* Sc₂Pt₂Si₃ (Cmcm): DFT (r2SCAN) colour parameter L* 74, CIELAB a* 1, b* coordinate in CIELAB colour space 1, chroma (C*ab) 1
* CsMo₃Cl₇ (P-31c): r2SCAN+U+rVV10 density 3.80 g/cc, E_hull (compound itself excluded from the hull) 272 meV per atom
* melt-quenched amorphous Fe₅₄Co₂₄B₂₂: DFT (r2SCAN) (remark: a learned potential made the glass) density 7.59 g/cc
* CuGaTeSe (Cc), selenium antisite on the tellurium site (Se_Te), in the growth that favours it most: r2SCAN+rVV10 with HSE06 band edges formation energy (charge 0, Fermi level at VBM) 0.07 eV, formation energy (charge -2, Fermi level at VBM) 3.60 eV
* FeCrSe₄ (C2/m): r2SCAN+rVV10 G 16.6 GPa, modulus of elasticity 43.7 GPa, Poisson's ratio ν 0.31, density 5.86 g/cc, bulk modulus of elasticity 33.8 GPa, elastic anisotropy index Aᵁ 3.1
* (0001)-oriented Zn₂Hf₄N₃ surface (P-3m1), slab: large: RPBE RPBE ΔE_ads(*H) -0.28 eV
* Rb2KCdCl5 (Immm): r2SCAN+rVV10 V/N 31.7 Å³/atom
* Sr₂Mg₃Ga₂ (C2/m): DFT (r2SCAN) strontium 4d density of states at the Fermi energy per eV per strontium atom 0.69, gallium 4s density of states at the Fermi energy per eV per gallium atom 0.043, gallium 4p density of states at the Fermi energy per eV per gallium atom 0.63